First-principles data

Within r2SCAN, the Hf-Ta compound Hf$_{5}$Ta (P$\bar{6}$2m) is found to have a unit cell volume of 129.6 Å³ and a number of formula units Z of 1.

Within PET-OMAD-S (machine-learned potential), Au$_{2}$CdSnTe$_{4}$ (gold cadmium tin telluride) (I$\bar{4}$2m) is found to have a unit cell volume of 523.5 Å³, a number of formula units Z of 2 and a volume per atom of 32.72 Å³.

Within PET-OMat-S (machine-learned potential), the Co-Ni-Al compound Co$_{2}$NiAl (Pmmm) is found to have a unit cell volume of 45.46 Å³ and a number of atoms in the cell of 4.

Sr$_{3}$MoO$_{6}$ (strontium molybdenum oxide) (P2$_{1}$/c) was studied in r2SCAN, where its unit cell volume equals 295.5 Å³ and its number of atoms in the cell equals 20.